First-principles data

Within PET-OMAD-S (machine-learned potential), MgCd2Zn (space group Fm-3m) is found to have a formation energy from the elements of 0.00 eV per atom. CoPt2Cu (space group P4/mmm) was studied in DFT (PBEsol), where its formation energy from the elements equals -0.12 eV per atom. Hf5In2 (space group C2/m) was studied in r2SCAN meta-GGA, where its formation energy from the elements equals -0.15 eV per atom. Ca4PdAg (space group P4/mcc) was studied in DFT-LDA (remark: doubtful: it includes the strain energy of another functional's geometry), where its formation energy from the elements equals -0.36 eV per atom. Within WC, Ba2PtNiSe6 (space group Fm-3m) (remark: doubtful: it includes the strain energy of another functional's geometry) is found to have a formation energy from the elements of -0.79 eV per atom. Within r2SCAN meta-GGA, Zr4NiGa3 (space group Pmm2) is found to have a formation energy from the elements of -0.60 eV per atom. Within optB88-vdW, PbZn3Se2Te2 (space group Pmm2) is found to have a formation energy from the elements of -0.40 eV per atom. CoNiGa2 (space group P4mm) was studied in MACE-MPA-0 (machine-learned potential), where its formation energy from the elements equals -0.33 eV per atom. Within r2SCAN meta-GGA, TiMoPt2 (space group P4/nmm) is found to have a formation energy from the elements of -0.64 eV per atom. Within DFT (PBEsol), Y2ZnGeO6 (space group R3) is found to have a formation energy from the elements of -2.62 eV per atom. MgNiSnO4 (space group Imma) was studied in r²SCAN+U, where its formation energy from the elements equals -2.06 eV per atom. Within r2SCAN meta-GGA, BiIrO4 (space group C2/c) is found to have a formation energy from the elements of -1.04 eV per atom. Within r2SCAN meta-GGA, Sc2TcO5 (space group C2/c) is found to have a formation energy from the elements of -2.97 eV per atom. Ca2Ga5Sn (space group Cmcm) was studied in r2SCAN meta-GGA, where its formation energy from the elements equals -0.43 eV per atom. Zr2InSb3 (space group P-4m2) was studied in r2SCAN meta-GGA, where its formation energy from the elements equals -0.58 eV per atom. Within r2SCAN meta-GGA, Cs2Ga2AsPO (space group Cm) is found to have a formation energy from the elements of -0.98 eV per atom. Within HSE06 hybrid DFT, spinel ZnGa2O4 (space group Fd-3m) is found to have a formation energy from the elements of -1.89 eV per atom. Within r2SCAN meta-GGA, Sr6In2P (space group P21/c) is found to have a formation energy from the elements of -0.58 eV per atom. Within r2SCAN meta-GGA, CaLaNi2Si4 (space group Amm2) is found to have a formation energy from the elements of -0.71 eV per atom. MgPbZnSnTe4 (space group P2/m) was studied in optB88-vdW (remark: doubtful: it includes the strain energy of another functional's geometry), where its formation energy from the elements equals -0.43 eV per atom. Within r2SCAN meta-GGA, BaWO4 (space group Cmcm) is found to have a formation energy from the elements of -2.77 eV per atom. In the lab, BaWO4 (I41/a) shows a formation enthalpy of -1703 kJ/mol (298 K). Nb4S5 (space group Cmc21) was studied in r²SCAN+rVV10, where its formation energy from the elements equals -1.18 eV per atom. Sr3Ag2In9 (space group Immm) was studied in r2SCAN meta-GGA, where its formation energy from the elements equals -0.43 eV per atom. Within SCAN+rVV10, NiAgF4 (space group Cmmm) is found to have a formation energy from the elements of -1.82 eV per atom. Within r2SCAN meta-GGA, Pt2Cu2Zn7 (space group Imm2) is found to have a formation energy from the elements of -0.30 eV per atom. CuGaGe (space group F-43m) was studied in HSE06 hybrid DFT (remark: doubtful: it includes the strain energy of another functional's geometry), where its formation energy from the elements equals 0.04 eV per atom. SrNiIn2 (space group Cmcm) was studied in r2SCAN meta-GGA, where its formation energy from the elements equals -0.38 eV per atom. Within DFT-LDA, Sn2P2Se6 (space group P21/c) is found to have a formation energy from the elements of -0.24 eV per atom. Within BEEF-vdW, NbTaCo3Ag (space group R3m) (remark: doubtful: it includes the strain energy of another functional's geometry) is found to have a formation energy from the elements of 0.24 eV per atom. Within PET-MAD-S 1.6 (machine-learned potential), YScZnIn (space group P-43m) is found to have a formation energy from the elements of -0.50 eV per atom. Within DFT (PBEsol), SrPd2Sn (space group R-3m) is found to have a formation energy from the elements of -0.70 eV per atom. ZrTiO3 (space group Cc) was studied in r²SCAN+U, where its formation energy from the elements equals -3.28 eV per atom.